Calculated properties

| Formula | Space group | Functional | Remark | Result |
|---|---|---|---|---|
| monoclinic F<sub>5</sub>Mn<sub>6</sub>O<sub>7</sub> | C2, no. 5 | r2SCAN+U shifted to the HSE06 gap | - | calculated E<sub>onset</sub> − E<sub>g</sub> 0.13 eV; direct absorption onset at α = 10 μm⁻¹ 3.01 eV; α at 589 nm (direct transitions only) 0.00 per μm; photovoltaic efficiency limit of a 0.5 μm film from direct optical transitions 10.0 % |
| trigonal CF<sub>2</sub>Sc<sub>2</sub> | P-3m1, no. 164 | r2SCAN+rVV10 | - | magnetization M 0.00 μB per atom |
| zinc-blende BN (110) covered by C49 ZrSi<sub>2</sub> (001) | - | r2SCAN+rVV10 | this method failed a lab check: work of separation | ideal work of separation 1.26 J/m2 |
| MnRh14Zn | Amm2 | r²SCAN | - | shortest Mn–Rh distance 2.67 Å; minimum Rh–Rh interatomic distance 2.67 Å; shortest Rh–Zn distance 2.67 Å |
| Sr3In2Sn | Cmmm | r²SCAN | - | wavelength at the reflectance minimum 530 nm; reflectance at the dip 49 % |
| trigonal Bi<sub>2</sub>Mg<sub>2</sub>Y | P-3m1, no. 164 | r2SCAN+rVV10 | - | Im ε<sub>inter</sub> at ħω = 3 eV 13; Im ε<sub>inter</sub> at ħω = 5 eV 9.2 |
| trigonal O<sub>6</sub>Sb<sub>2</sub>Sn | P-31m, no. 162 | GGA-PBEsol | without LO-TO splitting | highest optical phonon frequency at Γ 631 cm⁻¹ |
| triclinic CdHK<sub>2</sub>S<sub>4</sub>Sb | P-1, no. 2 | HSE | - | calculated band gap 3.61 eV |
| LaHfNbN3 | P21/m | r²SCAN | - | stiffness coefficient c<sub>11</sub> 457 GPa; stiffness coefficient c<sub>12</sub> 116 GPa; stiffness coefficient c<sub>13</sub> 128 GPa; stiffness coefficient c<sub>22</sub> 359 GPa; stiffness coefficient c<sub>23</sub> 148 GPa; stiffness coefficient c<sub>33</sub> 400 GPa |
| orthorhombic Ag<sub>3</sub>AlMgZn | Cmcm, no. 63 | r²SCAN | metallic, and in good metals electrons carry most of the heat | ratio of bulk to shear moduli (K/G) 3.31; speed of sound (longitudinal) 4.18 km s⁻¹; transverse speed of sound 1.94 km s⁻¹; average sound velocity 2.18 km s⁻¹; θ<sub>Debye</sub> 255 K; minimum lattice thermal conductivity κ<sub>min</sub> 0.69 W/m·K |
| orthorhombic C<sub>4</sub>H<sub>6</sub>MnO<sub>5</sub> | Pna2<sub>1</sub>, no. 33 | r2SCAN+U+rVV10 | - | distance to the convex hull 92 meV per atom; density 2.00 g/cc |
| monoclinic IO<sub>8</sub>RbS<sub>2</sub> | C2/m, no. 12 | r²SCAN | - | conduction-band density-of-states effective mass 11 m0; N<sub>c</sub> at 300 K 9.2e+20 cm^-3; splitting between the lowest and second-lowest conduction bands 0.45 eV; hole effective mass m<sub>h</sub>* 7.9 m0; hole DOS effective mass 12 m0; VB effective density of states at 300 K 1.1e+21 cm^-3 |